First-principles data

* I4/mmm Pt2Si(100) on Fm-3m LaP(100): r2SCAN+rVV10 (remark: this method failed a lab check: work of separation) work per unit area to separate the interface into two free surfaces 1.82 J m-2
* ZnTe(100) with a BiCuS2(001) overlayer: r2SCAN+rVV10 work per unit area to separate the interface into two free surfaces 0.342 J m-2, shortest film–substrate distance 2.44 Å, interface dipole barrier -0.352 eV